Q: What does DFT (r2SCAN) give for LaBi₂O₄I (P4/mmm)?
A: The electron Frohlich coupling is 1.36, the electron polaron binding is 53 meV, the electron polaron mass is 0.31 m_e and the mean longitudinal polar phonon is 39 meV.

Q: What does r2SCAN with HSE06 band edges give for a Si substitutional on Al (Si_Al) in GaAl₃N₄ (Pm) (1b site (1.0, 0.5, 0.5), under growth conditions most favorable to the defect)?
A: The formation energy with Fermi level in mid gap is -0.23 eV.

Task: estimate the DFT (r2SCAN) result for TaNi3 (P21/m).
Answer: density of states within about 0.4 eV of the Fermi level 0.480 states/eV per atom

Q: What does DFT (r2SCAN) give for ZrTe₄ (P4/mcc)?
A: The resistivity at 300 K (a) is 81 μΩ cm and the resistivity at 300 K (c) is 120 μΩ cm.

Q: What does DFT (PBEsol) give for In₃AsSb₂ (Cm)?
A: The volume is 25.2 Å³ per atom.

Task: estimate the r2SCAN+rVV10 result for Ca₂CdO₃ (I4/mmm).
Answer: energy of formation -2.64 eV per atom

Q: What does DFT (r2SCAN) give for CaMgS₂ (Cmcm)?
A: The energy above hull is 96 meV/atom, the cohesive energy is 4.40 eV/atom and the density is 2.39 g/cm³.

Q: What does hybrid DFT (HSE06) give for La on Zr's site next to Y on Zr's site in monoclinic ZrO2 (P21/c) (remark: the host may rearrange around La_Zr–Y_Zr(+2); the host may rearrange around La_Zr–Y_Zr(+1))?
A: The transition level above valence band (+2/+1) is 0.37 eV and the transition level below conduction band (+2/+1) is 4.84 eV.

Task: estimate the DFT (PBEsol) result for ilmenite-type ZnSiO3 (R-3).
Answer: lowest optical phonon at the zone centre (negative if imaginary) 141.1 cm⁻¹, mean lattice thermal conductivity at 300 K 11.58 W/(m K), lattice thermal conductivity across the c axis at 300 K 13.44 W/(m K) and mean lattice thermal conductivity at 300 K with a single isotope of each element 11.83 W/(m K)

Q: What does DFT (r2SCAN) give for Mg₂Zr₃Au₃ (P6₃/mcm)?
A: The quadrupole coupling size (Zr) is 18.7 MHz and the highest NQR line (Zr) is 5.53 MHz.

Q: What does r2SCAN + spin-orbit coupling give for hole carriers in KScH₂As₂O₈ (C2/c) (remark: The holes are so heavy that they may hop rather than move in bands, which the calculation assumes)?
A: The highest power factor over relaxation time (300 K) is 4.4 ×10¹⁰ W/(m K² s), the highest power factor over relaxation time (600 K) is 6.4 ×10¹⁰ W/(m K² s) and the highest power factor over relaxation time (900 K) is 7.3 ×10¹⁰ W/(m K² s).

Task: estimate the DFT (r2SCAN) result for SrMgPdSn₂ (P4/nmm).
Answer: resistivity times mean free path along worst axis 28.7 ×10⁻¹⁶ Ω m²

When HfP (hexagonal, P63/mmc) is measured, the density is 9.78 g/cm³ (theoretical density).
Task: estimate the r2SCAN+rVV10 result for HfP (P6₃/mmc).
Answer: density 9.53 g/cm³, cohesive energy 6.48 eV/atom and states at Fermi level 0.445 per eV per atom

Task: estimate the DFT (r2SCAN) result for SrZn₂Al₂ (I4/mmm).
Answer: bulk modulus 57 GPa

Q: What does DFT (r2SCAN) give for the (011) VMn₂C surface (Pnma)?
A: The work function is 3.56 eV.

Task: estimate the DFT (r2SCAN) result for Na₃YSc₂S₆ (C2/m).
Answer: mean Bader charge (Na) 0.86 e, mean Bader charge (Y) 2.02 e, mean Bader charge (Sc) 1.90 e and mean Bader charge (S) -1.40 e

Q: What does DFT (PBEsol) give for Sn₂Ge₂Si₃ (R3m)?
A: The volume is 24.6 Å³ per atom.

Task: estimate the DFT (r2SCAN) result for Sc₂HfS₄ (C2/m).
Answer: ratio of the second-greatest to the greatest of the three principal plasma energies 0.99, share of sunlight that a flat surface absorbs 54 %, transmittance of daylight through a film 200 nm thick 5 %, plasmonic quality −ε1/ε2 at 555 nm 0.00, reflectance at 555 nm 15 % and contrast of the reflectance between polarisations at 555 nm 17 points

Task: estimate the hybrid DFT (HSE06) result for Cr3Si-type V₃Pt (P = 1.5 GPa).
Answer: density of states within about 0.2 eV of the Fermi level 0.884 states/eV per atom

Q: What does r2SCAN+rVV10 give for Th(NO₃)₂(OH)₂·2H₂O (C2/c)?
A: The isochoric specific heat at 298 K is 0.618 J/(g K).

Q: What does r2SCAN+rVV10 give for CaLa₂PtO₆ (P2₁/c)?
A: The energy of formation is -2.83 eV per atom.

Q: What does r2SCAN+rVV10 give for Ni₂Te₄I (C2/m)?
A: The exfoliation energy is 22.2 meV/Å².

Q: What does DFT (r2SCAN) give for CaPdGaSn (R3m)?
A: The states at the Fermi level is 0.36 per eV per atom.

Q: What does DFT (r2SCAN) give for Ba3Sr7Ga4 (C2/m)?
A: The magnetisation is 0.038 T and the spin polarisation at Fermi level is -76 %.

Q: What does r2SCAN+rVV10 and r2SCAN give for Ca₄Sb₂Te (I-42d)?
A: The elastic constant (C11) is 88.2 GPa, the elastic constant (C12) is 20.8 GPa, the elastic constant (C13) is 19.8 GPa, the elastic constant (C33) is 84.9 GPa, the elastic constant (C44) is 22.6 GPa and the elastic constant (C66) is 23.9 GPa.

Task: estimate the r2SCAN+rVV10 result for La3AgN (Pnma).
Answer: plasma frequency 2.32 eV, rms Fermi velocity 2.96 ×10⁵ m/s, resistivity times mean free path 29.6 ×10⁻¹⁶ Ω m², lowest plasma frequency 1.77 eV, highest plasma frequency 2.76 eV and resistivity times mean free path along best axis 22.5 ×10⁻¹⁶ Ω m²

Q: What does DFT (r2SCAN) give for NiPd₆Zn₂ (Fmmm)?
A: The shear modulus is 56.3 GPa, the Young's modulus is 152 GPa, the Poisson ratio is 0.35, the density is 10.8 g/cm³, the hydrostatic bulk modulus is 169 GPa and the universal anisotropy index is 1.6.

Q: What does r2SCAN + spin-orbit coupling give for Li3AgSe2 (Ibam)?
A: The valence spin splitting is 0.00 meV, the valence spin splitting coefficient α is 0.00 eV Å, the conduction spin splitting is 0.00 meV and the conduction spin splitting coefficient α is 0.00 eV Å.

Task: estimate the PBEsol on HSE06 bands + spin-orbit coupling result for GeSiC₂ (P-6m2) (uniaxial strain ∥ [11-20]: +0.5%).
Answer: electron mobility at 300 K (mean over directions) 182.2 cm²/(V s), electron mobility at 300 K (along the stress) 243.8 cm²/(V s), electron mobility at 300 K (across the stress, on average) 151.4 cm²/(V s), hole mobility at 300 K (mean over directions) 65.13 cm²/(V s), hole mobility at 300 K (along the stress) 91.92 cm²/(V s) and hole mobility at 300 K (across the stress, on average) 51.73 cm²/(V s)

Q: What does r2SCAN+U shifted to the HSE06 gap give for Na₂PbNiF₈ (Cmmm)?
A: The onset of direct absorption at 1 per μm is 3.16 eV, the calculated onset above band gap is 0.43 eV, the onset of direct absorption at 10 per μm is 5.95 eV, the direct absorption at 589 nm is 0.00 per μm and the efficiency of an ideal solar cell 0.5 μm thick by direct absorption is 3.1 %.

Q: What does DFT (r2SCAN) give for Na₃Cr₃SnSe₈ (R-3m)?
A: The hole mass (in the ab plane) is 1.0 m_e and the hole mass (along c) is 4.4 m_e.

Q: What does r2SCAN+U give for Li₃CuO₃ (P4₂/mnm) (without spin polarization)?
A: The volume is 9.5 Å³ per atom.